Calculated properties

crystal	symmetry	theory	cell volume [Å³]	number of formula units Z
ScZr5Sn2	I4/mmm	r2SCAN	356.0	2